- CaBiSbO6 (#163): r²SCAN energy of formation -1.77 eV per atom
- Ba2CaF8 (Cm): r²SCAN highest phonon frequency 403 cm-1, highest longitudinal phonon frequency at gamma 396 cm-1, mean phonon frequency 195 cm-1, Debye temperature of the mean phonon frequency 374 K, widest phonon gap 0 cm-1, zero point energy 36.3 meV/atom
- Pd8AuIn2 (#12): r²SCAN plasma frequency 4.78 eV, rms Fermi velocity 6.01 ×10⁵ m/s, resistivity times mean free path 14.1 ×10⁻¹⁶ Ω m², lowest plasma frequency 4.20 eV, highest plasma frequency 5.19 eV, resistivity times mean free path along best axis 12.8 ×10⁻¹⁶ Ω m²
- EuBr2 (#164): HSE06 calculated band gap 3.18 eV